First-principles data

Within r2SCAN meta-GGA, La4CoSn8 intermetallic (space group Pmm2) is found to have an average formation energy E_f for a vacancy set of 1.25 eV.
Within DFT (PBEsol), the titanium vanadium germanide Ti4VGe3 (space group P-31m) is found to have an average formation energy E_f for a vacancy set of 2.46 eV.
NaCaSi4 (space group R3m) was studied in r2SCAN meta-GGA, where its average formation energy E_f for a vacancy set equals 1.74 eV.
Within DFT-LDA, Cu5Au6 intermetallic (space group Immm) is found to have an average formation energy E_f for a vacancy set of 0.61 eV.